{"formula": "langasite-type Ca3Ga3NbSi2O14", "xc": "r²SCAN", "electric field gradient (EFG) V_zz at silicon nuclei [×10²¹ V/m²]": -2.93, "silicon electric field gradient (EFG) asymmetry parameter": 0.00}
{"formula": "Rb2Pt3S4", "sg": "#69", "xc": "r²SCAN+rVV10", "electric field gradient (EFG) V_zz at rubidium nuclei [×10²¹ V/m²]": -2.91, "rubidium electric field gradient (EFG) asymmetry parameter": 0.17, "modulus of the rubidium nuclear quadrupole coupling e²Qq/h [MHz]": 9.39, "highest NQR transition frequency for Rb [MHz]": 4.72, "electric field gradient (EFG) V_zz at sulfur nuclei [×10²¹ V/m²]": -3.93, "sulfur electric field gradient (EFG) asymmetry parameter": 0.13}